Computed values

At the r²SCAN+rVV10 level, monoclinic BaZnSn2S6 (C2/c) shows a magnitude of e²qQ/h at the Zn site of 22.4 MHz, a position of the highest-frequency peak in the zinc NQR spectrum of 6.22 MHz, a zz component of the Sn electric-field-gradient tensor in its principal axis system of 15.7 ×10²¹ V/m² and a tin electric field gradient (EFG) asymmetry parameter of 0.94. According to r2SCAN meta-GGA, monoclinic Mg2Ni2In3 (C2/m) has a magnitude of e²qQ/h at the Ni site of 6.97 MHz and a position of the highest-frequency peak in the nickel NQR spectrum of 3.49 MHz.